DFT results

At the DFT (r2SCAN) level, Mg3B18C2 (R-3m, no. 166) shows a unit cell volume (hexagonal axes) of 556.1 Å³ and a number of atoms in the cell of 69. At the r²SCAN+rVV10 level, AlZr2Se2 (I4/mmm, no. 139) shows a unit cell volume (10 atoms) of 201.9 Å³ and a volume per atom of 20.19 Å³. According to DFT (r2SCAN), Ca2Pt6Si3 (P-62m, no. 189) has a unit cell volume (Z = 1) of 193.1 Å³. According to DFT (r2SCAN), CaB2HfO6 (R-3c, no. 167) has a unit cell volume (hexagonal axes, Z = 6) of 680.6 Å³ and a volume per atom of 11.34 Å³. At the DFT (PBEsol) level, ordered Al0.75In0.25P (P-43m, no. 215) shows a unit cell volume (8 atoms) of 172.5 Å³. At the HISS level, Zn4Ag3 (I4/mmm, no. 139) shows a unit cell volume (14 atoms) of 221.4 Å³. At the DFT (r2SCAN) level, HfMnAu6 (C2/m) shows a unit cell volume of 280.5 Å³, a number of atoms in the cell of 16 and a volume per atom of 17.53 Å³. According to PET-MAD-S 1.6 (machine-learned potential), PtAg (Fddd, no. 70) has a unit cell volume of 259.6 Å³ and a number of atoms in the cell of 16. At the WC level, Mg4Cd2TeSe5 (P1, no. 1) shows a unit cell volume (12 atoms) of 340.0 Å³. According to DFT (r2SCAN), AgCd2GaS4 (Pmn21) has a unit cell volume of 375.7 Å³ and a number of formula units Z of 2. According to r²SCAN+D3(BJ)-ATM, In4AlGaAs6 (Cm) has a unit cell volume (Z = 2) of 627.3 Å³. At the r²SCAN+rVV10 level, NaLaTe2 (R-3m, no. 166) shows a unit cell volume (hexagonal axes, 12 atoms) of 409.8 Å³.